Formula & Space group & Method & Result \\
\hline
Al$_{3}$ZnGd$_{6}$ & Cmm2 & DFT-PBE & cell volume V (Z = 4) 1053 Å³; volume per atom 26.32 Å³ \\
CuPt$_{6}$Nb & P4/mmm & DFT (r2SCAN) & volume of the conventional unit cell 120.2 Å³; number of formula units Z 1 \\
wurtzite-derived zinc antimony nitride & - & r²SCAN+rVV10 & cell volume V (Z = 4) 307.0 Å³ \\
GdPtHgCd & F-43m & DFT-PBE & unit cell volume (Z = 4) 349.2 Å³ \\
CuRbCsP & P2$_{1}$/m & r²SCAN+rVV10 & cell volume V (8 atoms) 240.8 Å³; volume per atom 30.10 Å³ \\
Zr$_{3}$STe$_{5}$ & P3m1 & rVV10 & unit cell volume 269.8 Å³; number of atoms in the cell 9 \\
CuSiP$_{2}$ & I$\bar{4}$2d & DFT (r2SCAN) & unit cell volume (16 atoms) 283.4 Å³; volume per atom 17.71 Å³ \\
GeSi5P8 & Pm & DFT-PBE & cell volume (14 atoms) 289.3 Å³; volume per atom 20.66 Å³ \\
C16H18N2O3 & P21 & r²SCAN+rVV10 & unit cell volume (Z = 2) 670.8 Å³; volume per atom 8.600 Å³ \\
Mg$_{2}$Ge$_{3}$O$_{8}$ & C2/m & DFT (r2SCAN) & cell volume (26 atoms) 268.8 Å³ \\
RhNaK$_{2}$F$_{6}$ & Fm$\bar{3}$m & DFT-PBEsol & volume of the unit cell (40 atoms) 581.3 Å³ \\
AlB2-type yttrium diboride & - & MACE-MPA-0 (a learned potential that was trained on PBE), at its own relaxed structure and not DFT's & cell volume V (Z = 1) 35.85 Å³ \\
W & Im-3m & DFT-PBE & volume of the unit cell 32.45 Å³; number of atoms in the cell 2; volume per atom 16.22 Å³ \\
VCrO$_{3}$ & P1 & r²SCAN+rVV10 & unit cell volume 194.4 Å³; number of atoms in the cell 20 \\
Zr$_{3}$Si$_{3}$N$_{8}$ & R$\bar{3}$m & MACE-MPA-0 (machine-learned potential) & unit cell volume (hexagonal axes) 470.5 Å³; number of formula units Z 3 \\
Mg$_{4}$BaO$_{5}$ & C2/m & DFT (LDA) & cell volume V 234.1 Å³; number of atoms in the cell 20; volume per atom 11.70 Å³ \\